| formula | symmetry | functional | result |
|---|---|---|---|
| magnesium mercury tin phosphide (MgHgSn2P4) | I-4 | PET-OMAD-S (machine-learned potential) | unit cell volume (16 atoms) 397.4 Å³ |
| dysprosium gold antimonide (Dy5Au2Sb) | I4/mcm | DFT-r2SCAN | unit cell volume (Z = 4) 836.8 Å³ |